Simulation summary

Compound & Space group & Case & Theory & Remark & Result \\
\hline
FeBr₂·4H₂O & #14 & - & r2SCAN+U+rVV10 & - & one-dimensional r.m.s. amplitude of vibration of iron atoms at 298 K 0.139 Å; one-dimensional r.m.s. amplitude of vibration of oxygen atoms at 298 K 0.175 Å; one-dimensional r.m.s. amplitude of vibration of hydrogen atoms at 298 K 0.226 Å; one-dimensional r.m.s. amplitude of vibration of bromine atoms at 298 K 0.154 Å \\
Ti₂Si₃C₅ & #156 & - & PBEsol & doubtful & hole conductivity effective mass (directional harmonic mean) 0.874 m₀ \\
Na₃UNp₂N₆ & #12 & - & r2SCAN & - & 5f-projected electron count per Np site in the occupied bands 3.8; neptunium 5f band centre (filled states only, valence band top at zero) -1.36 eV; 2p-projected electron count per N site in the occupied bands 3.8; nitrogen 2p band centre (filled states only, valence band top at zero) -3.02 eV \\
rock-salt SnAs & #225 & - & r2SCAN & - & ρ_calc 6.76 g/cc; formation energy with respect to competing phases 29 meV/atom; total density of states (TDOS) at EF 0.31 per eV per atom \\
K₃Ba₂PaS₆ & #12 & - & r2SCAN+rVV10 shifted to the HSE06 gap & - & direct absorption onset at α = 1 μm⁻¹ 3.63 eV; calculated onset–gap separation (E_onset − E_gap) 0.29 eV; direct absorption onset at α = 10 μm⁻¹ 3.68 eV; direct optical absorption coefficient α at λ = 589 nm 0.00 per μm; photovoltaic efficiency limit of a 0.5 μm film from direct optical transitions 1.0 % \\
ScIrZnGa & #31 & - & r2SCAN & - & calculated Eg 0.00 eV \\
Ba3Te2O9 & P63/mmc & As on Te's site & r2SCAN with HSE06 band edges & further charges may be stable & photoluminescence linewidth at 300 K for recombination of a conduction-band electron with the defect in charge state 0 0.69 eV \\
Mg2NF & I41/amd & O on F's site & r2SCAN with HSE06 band edges & further charges may be stable & number of unpaired electrons per defect of charge 0 1; number of unpaired electrons per defect of charge -1 0.00 \\